Calculations on the (101̄0) face of BaCa₂P₂ (barium calcium phosphide) (P3̄m1) (terminated by a half-occupied layer of Ba over CaP, from the bulk band edges) with HSE06 yield a surface electron affinity (EA) of 1.1 eV.